First-principles data

Q: What does r2SCAN with spin–orbit coupling give for holes in SrAlGeF (P4/nmm) (remark: The undoped crystal's own electrons and holes change the coefficient by 10 μV/K or more up to 10²⁰ per cm³ at 300 K, up to 10²⁰ at 600 K and up to 10²¹ at 900 K, and the second set's often at heavier doping and lower temperature too. Those values hang on the overlap, and on giving electrons and holes the same relaxation time. r2SCAN can close a real gap. HSE06 gives these bands no gap)?
A: The thermopower at 300 K for a doping level of 1e+18 cm⁻³ is 43 uV/K, the thermopower at 300 K for a doping level of 1e+19 cm⁻³ is 47 uV/K, the thermopower at 300 K for a doping level of 1e+20 cm⁻³ is 77 uV/K and the thermopower at 300 K for a doping level of 1e+21 cm⁻³ is 40 uV/K.

Task: estimate the r2SCAN with spin–orbit coupling result for electrons in In$_2$Ga$_3$As$_3$S$_3$ (No. 25).
Answer: thermopower at 300 K for a doping level of 1e+18 cm⁻³ -236 uV/K, thermopower at 300 K for a doping level of 1e+19 cm⁻³ -84 uV/K and thermopower at 300 K for a doping level of 1e+20 cm⁻³ -34 uV/K

Q: What does r2SCAN with spin–orbit coupling give for holes in Ba$_2$Mg$_2$Sb$_3$ (No. 12) (remark: The undoped crystal's own electrons and holes change the coefficient by 10 μV/K or more up to 10¹⁸ per cm³ at 600 K and up to 10¹⁹ at 900 K, and the second set's often at heavier doping and lower temperature too. Those values hang on the gap, and on giving electrons and holes the same relaxation time. r2SCAN usually makes a gap too narrow. HSE06 gives these bands a gap of 0.68 eV)?
A: The thermopower at 300 K for a doping level of 1e+18 cm⁻³ is 501 uV/K, the thermopower at 300 K for a doping level of 1e+19 cm⁻³ is 303 uV/K and the thermopower at 300 K for a doping level of 1e+20 cm⁻³ is 114 uV/K.

Task: estimate the r2SCAN with spin–orbit coupling result for electrons in MgSi$_2$B$_{12}$ (No. 62).
Answer: thermopower at 300 K for a doping level of 1e+18 cm⁻³ -514 uV/K, thermopower at 300 K for a doping level of 1e+19 cm⁻³ -318 uV/K, thermopower at 300 K for a doping level of 1e+20 cm⁻³ -141 uV/K and thermopower at 300 K for a doping level of 1e+21 cm⁻³ -43 uV/K

Q: What does HSE06 with spin–orbit coupling give for holes in Ba$_2$Bi$_2$O$_5$ (No. 123)?
A: The thermopower at 300 K for a doping level of 1e+18 cm⁻³ is -23 uV/K, the thermopower at 300 K for a doping level of 1e+19 cm⁻³ is -20 uV/K and the thermopower at 300 K for a doping level of 1e+20 cm⁻³ is 18 uV/K.

Task: estimate the HSE06 with spin–orbit coupling result for electrons in LaAg$_3$S$_3$ (No. 148).
Answer: thermopower at 300 K for a doping level of 1e+18 cm⁻³ -328 uV/K, thermopower at 300 K for a doping level of 1e+19 cm⁻³ -148 uV/K and thermopower at 300 K for a doping level of 1e+20 cm⁻³ -41 uV/K

Task: estimate the r2SCAN with spin–orbit coupling result for holes in TaMnFeGe (No. 216) (remark: The undoped crystal's own electrons and holes change the coefficient by 10 μV/K or more up to 10¹⁸ per cm³ at 600 K and up to 10¹⁹ at 900 K, and the second set's often at heavier doping and lower temperature too. Those values hang on the gap, and on giving electrons and holes the same relaxation time. HSE06 gives these bands a gap of 1.21 eV).
Answer: thermopower at 300 K for a doping level of 1e+18 cm⁻³ 472 uV/K, thermopower at 300 K for a doping level of 1e+19 cm⁻³ 285 uV/K, thermopower at 300 K for a doping level of 1e+20 cm⁻³ 143 uV/K and thermopower at 300 K for a doping level of 1e+21 cm⁻³ 47 uV/K

Q: What does HSE06 with spin–orbit coupling give for holes in Pb$_3$Zr$_2$TiO$_9$ (No. 8)?
A: The thermopower at 300 K for a doping level of 1e+18 cm⁻³ is 515 uV/K, the thermopower at 300 K for a doping level of 1e+19 cm⁻³ is 318 uV/K, the thermopower at 300 K for a doping level of 1e+20 cm⁻³ is 134 uV/K and the thermopower at 300 K for a doping level of 1e+21 cm⁻³ is 40 uV/K.

Task: estimate the r2SCAN with spin–orbit coupling result for holes in SrMg2BiSb (P3m1) (remark: The undoped crystal's own electrons and holes change the coefficient by 10 μV/K or more up to 10¹⁸ per cm³ at 900 K, and the second set's often at heavier doping and lower temperature too. Those values hang on the gap, and on giving electrons and holes the same relaxation time. r2SCAN usually makes a gap too narrow. HSE06 gives these bands a gap of 0.86 eV).
Answer: thermopower at 300 K for a doping level of 1e+18 cm⁻³ 347 uV/K, thermopower at 300 K for a doping level of 1e+19 cm⁻³ 180 uV/K and thermopower at 300 K for a doping level of 1e+20 cm⁻³ 76 uV/K

Q: What does HSE06 with spin–orbit coupling give for holes in Ga$_7$AlAs$_8$ (No. 216)?
A: The thermopower at 300 K for a doping level of 1e+18 cm⁻³ is 440 uV/K, the thermopower at 300 K for a doping level of 1e+19 cm⁻³ is 248 uV/K, the thermopower at 300 K for a doping level of 1e+20 cm⁻³ is 100 uV/K and the thermopower at 300 K for a doping level of 1e+21 cm⁻³ is 40 uV/K.

Task: estimate the HSE06 with spin–orbit coupling result for holes in Sb$_3$AsS$_6$ (No. 26).
Answer: thermopower at 300 K for a doping level of 1e+18 cm⁻³ 620 uV/K, thermopower at 300 K for a doping level of 1e+19 cm⁻³ 422 uV/K, thermopower at 300 K for a doping level of 1e+20 cm⁻³ 230 uV/K and thermopower at 300 K for a doping level of 1e+21 cm⁻³ 57 uV/K

Q: What does r2SCAN with spin–orbit coupling give for holes in AgBi3O2(PO4)2 (P1)?
A: The thermopower at 300 K for a doping level of 1e+18 cm⁻³ is 677 uV/K, the thermopower at 300 K for a doping level of 1e+19 cm⁻³ is 479 uV/K, the thermopower at 300 K for a doping level of 1e+20 cm⁻³ is 285 uV/K and the thermopower at 300 K for a doping level of 1e+21 cm⁻³ is 110 uV/K.

Q: What does HSE06 with spin–orbit coupling give for holes in HgCdS2 (P-4m2)?
A: The thermopower at 300 K for a doping level of 1e+18 cm⁻³ is 577 uV/K, the thermopower at 300 K for a doping level of 1e+19 cm⁻³ is 380 uV/K, the thermopower at 300 K for a doping level of 1e+20 cm⁻³ is 192 uV/K and the thermopower at 300 K for a doping level of 1e+21 cm⁻³ is 59 uV/K.

Task: estimate the HSE06 with spin–orbit coupling result for holes in CdAl4As4S (R3m).
Answer: thermopower at 300 K for a doping level of 1e+18 cm⁻³ 418 uV/K, thermopower at 300 K for a doping level of 1e+19 cm⁻³ 226 uV/K, thermopower at 300 K for a doping level of 1e+20 cm⁻³ 88 uV/K and thermopower at 300 K for a doping level of 1e+21 cm⁻³ 39 uV/K

Q: What does HSE06 with spin–orbit coupling give for electrons in KSrNb$_2$O$_6$F (No. 71)?
A: The thermopower at 300 K for a doping level of 1e+18 cm⁻³ is -524 uV/K, the thermopower at 300 K for a doping level of 1e+19 cm⁻³ is -327 uV/K, the thermopower at 300 K for a doping level of 1e+20 cm⁻³ is -141 uV/K and the thermopower at 300 K for a doping level of 1e+21 cm⁻³ is -20 uV/K.

Task: estimate the r2SCAN with spin–orbit coupling result for holes in Zr2N2S (P-3m1) (remark: The undoped crystal's own electrons and holes change the coefficient by 10 μV/K or more up to 10¹⁸ per cm³ at 900 K, and the second set's often at heavier doping and lower temperature too. Those values hang on the gap, and on giving electrons and holes the same relaxation time. r2SCAN usually makes a gap too narrow. HSE06 gives these bands a gap of 1.42 eV).
Answer: thermopower at 300 K for a doping level of 1e+18 cm⁻³ 400 uV/K, thermopower at 300 K for a doping level of 1e+19 cm⁻³ 211 uV/K, thermopower at 300 K for a doping level of 1e+20 cm⁻³ 72 uV/K and thermopower at 300 K for a doping level of 1e+21 cm⁻³ 27 uV/K

Task: estimate the r2SCAN with spin–orbit coupling result for holes in smithsonite (ZnCO3) (R-3c).
Answer: thermopower at 300 K for a doping level of 1e+18 cm⁻³ 718 uV/K, thermopower at 300 K for a doping level of 1e+19 cm⁻³ 520 uV/K, thermopower at 300 K for a doping level of 1e+20 cm⁻³ 325 uV/K and thermopower at 300 K for a doping level of 1e+21 cm⁻³ 149 uV/K

Q: What does r2SCAN with spin–orbit coupling give for holes in BaHfF$_6$ (No. 67)?
A: The thermopower at 300 K for a doping level of 1e+18 cm⁻³ is 689 uV/K, the thermopower at 300 K for a doping level of 1e+19 cm⁻³ is 491 uV/K, the thermopower at 300 K for a doping level of 1e+20 cm⁻³ is 298 uV/K and the thermopower at 300 K for a doping level of 1e+21 cm⁻³ is 132 uV/K.

Q: What does r2SCAN with spin–orbit coupling give for holes in δ1-LiZnPO$_4$?
A: The thermopower at 300 K for a doping level of 1e+18 cm⁻³ is 733 uV/K, the thermopower at 300 K for a doping level of 1e+19 cm⁻³ is 535 uV/K, the thermopower at 300 K for a doping level of 1e+20 cm⁻³ is 338 uV/K and the thermopower at 300 K for a doping level of 1e+21 cm⁻³ is 154 uV/K.

Q: What does HSE06 with spin–orbit coupling give for electrons in beta-Sn$_2$P$_2$O$_7$ (No. 2)?
A: The thermopower at 300 K for a doping level of 1e+18 cm⁻³ is -477 uV/K, the thermopower at 300 K for a doping level of 1e+19 cm⁻³ is -283 uV/K, the thermopower at 300 K for a doping level of 1e+20 cm⁻³ is -116 uV/K and the thermopower at 300 K for a doping level of 1e+21 cm⁻³ is 8 uV/K.

Task: estimate the HSE06 with spin–orbit coupling result for electrons in CaAuScSe3 (P21/m).
Answer: thermopower at 300 K for a doping level of 1e+18 cm⁻³ -313 uV/K, thermopower at 300 K for a doping level of 1e+19 cm⁻³ -168 uV/K and thermopower at 300 K for a doping level of 1e+20 cm⁻³ -59 uV/K

Q: What does r2SCAN with spin–orbit coupling give for electrons in rhombohedral CdTiO$_3$?
A: The thermopower at 300 K for a doping level of 1e+18 cm⁻³ is -729 uV/K, the thermopower at 300 K for a doping level of 1e+19 cm⁻³ is -530 uV/K, the thermopower at 300 K for a doping level of 1e+20 cm⁻³ is -332 uV/K and the thermopower at 300 K for a doping level of 1e+21 cm⁻³ is -136 uV/K.

Q: What does r2SCAN with spin–orbit coupling give for electrons in CdS (No. 160)?
A: The thermopower at 300 K for a doping level of 1e+18 cm⁻³ is -262 uV/K, the thermopower at 300 K for a doping level of 1e+19 cm⁻³ is -99 uV/K and the thermopower at 300 K for a doping level of 1e+20 cm⁻³ is -26 uV/K.

Task: estimate the HSE06 with spin–orbit coupling result for electrons in Hg2Ge2AsP3 (C2).
Answer: thermopower at 300 K for a doping level of 1e+18 cm⁻³ -122 uV/K and thermopower at 300 K for a doping level of 1e+19 cm⁻³ -38 uV/K

Q: What does r2SCAN with spin–orbit coupling give for holes in La2Si2O7 (P21/c)?
A: The thermopower at 300 K for a doping level of 1e+18 cm⁻³ is 646 uV/K, the thermopower at 300 K for a doping level of 1e+19 cm⁻³ is 449 uV/K, the thermopower at 300 K for a doping level of 1e+20 cm⁻³ is 259 uV/K and the thermopower at 300 K for a doping level of 1e+21 cm⁻³ is 120 uV/K.

Q: What does HSE06 with spin–orbit coupling give for holes in Cu2CdSnSeS3 (Cm)?
A: The thermopower at 300 K for a doping level of 1e+18 cm⁻³ is 537 uV/K, the thermopower at 300 K for a doping level of 1e+19 cm⁻³ is 346 uV/K, the thermopower at 300 K for a doping level of 1e+20 cm⁻³ is 184 uV/K and the thermopower at 300 K for a doping level of 1e+21 cm⁻³ is 61 uV/K.

Q: What does HSE06 with spin–orbit coupling give for electrons in P$_2$TeO$_6$F$_2$ (No. 147) (remark: The electrons are so heavy that they may hop rather than move in bands, which the calculation assumes)?
A: The thermopower at 300 K for a doping level of 1e+18 cm⁻³ is -710 uV/K, the thermopower at 300 K for a doping level of 1e+19 cm⁻³ is -512 uV/K, the thermopower at 300 K for a doping level of 1e+20 cm⁻³ is -315 uV/K and the thermopower at 300 K for a doping level of 1e+21 cm⁻³ is -129 uV/K.

Task: estimate the r2SCAN with spin–orbit coupling result for electrons in Cu$_3$VSeS$_3$ (No. 160) (remark: The undoped crystal's own electrons and holes change the coefficient by 10 μV/K or more up to 10¹⁹ per cm³ at 900 K, and the second set's often at heavier doping and lower temperature too. Those values, of which some even have their sign reversed, hang on the gap, and on giving electrons and holes the same relaxation time. r2SCAN usually makes a gap too narrow. HSE06 gives these bands a gap of 1.88 eV).
Answer: thermopower at 300 K for a doping level of 1e+18 cm⁻³ -678 uV/K, thermopower at 300 K for a doping level of 1e+19 cm⁻³ -480 uV/K, thermopower at 300 K for a doping level of 1e+20 cm⁻³ -285 uV/K and thermopower at 300 K for a doping level of 1e+21 cm⁻³ -116 uV/K

Task: estimate the r2SCAN with spin–orbit coupling result for electrons in Sn$_2$As$_2$Te$_5$ (No. 164) (remark: The undoped crystal's own electrons and holes change the coefficient by 10 μV/K or more up to 10¹⁹ per cm³ at 300 K, up to 10²⁰ at 600 K and up to 10²⁰ at 900 K, and the second set's often at heavier doping and lower temperature too. Those values, of which some even have their sign reversed, hang on the gap, and on giving electrons and holes the same relaxation time. r2SCAN usually makes a gap too narrow).
Answer: thermopower at 300 K for a doping level of 1e+18 cm⁻³ 105 uV/K, thermopower at 300 K for a doping level of 1e+19 cm⁻³ -113 uV/K and thermopower at 300 K for a doping level of 1e+20 cm⁻³ -110 uV/K

Task: estimate the HSE06 with spin–orbit coupling result for holes in MgBe$_2$S$_3$ (No. 9).
Answer: thermopower at 300 K for a doping level of 1e+18 cm⁻³ 552 uV/K, thermopower at 300 K for a doping level of 1e+19 cm⁻³ 358 uV/K, thermopower at 300 K for a doping level of 1e+20 cm⁻³ 190 uV/K and thermopower at 300 K for a doping level of 1e+21 cm⁻³ 82 uV/K

Q: What does HSE06 with spin–orbit coupling give for holes in Ca$_2$Sb$_2$S$_5$ (No. 14)?
A: The thermopower at 300 K for a doping level of 1e+18 cm⁻³ is 490 uV/K, the thermopower at 300 K for a doping level of 1e+19 cm⁻³ is 292 uV/K, the thermopower at 300 K for a doping level of 1e+20 cm⁻³ is 104 uV/K and the thermopower at 300 K for a doping level of 1e+21 cm⁻³ is 37 uV/K.

Task: estimate the r2SCAN with spin–orbit coupling result for electrons in β-BaZrF$_6$ (remark: The electrons are so heavy that they may hop rather than move in bands, which the calculation assumes).
Answer: thermopower at 300 K for a doping level of 1e+18 cm⁻³ -765 uV/K, thermopower at 300 K for a doping level of 1e+19 cm⁻³ -567 uV/K, thermopower at 300 K for a doping level of 1e+20 cm⁻³ -368 uV/K and thermopower at 300 K for a doping level of 1e+21 cm⁻³ -170 uV/K